DFT results

Within DFT (r2SCAN), Sc2MgGa in Fm-3m, no. 225 is found to have a shear modulus μ of 41.6 GPa, an E of 104 GPa, a lateral contraction ratio ν of 0.25, a density of 3.78 g/cm^3, a bulk modulus of 68.7 GPa and a universal anisotropy factor A_U of 3.5. C2H4LiNaO5 in P-1, no. 2 was studied in r2SCAN+rVV10, where its shear modulus μ equals 9.3 GPa, its E equals 24.8 GPa, its lateral contraction ratio ν equals 0.34, its density equals 1.76 g/cm^3, its bulk modulus equals 23.4 GPa and its universal anisotropy factor A_U equals 1.5.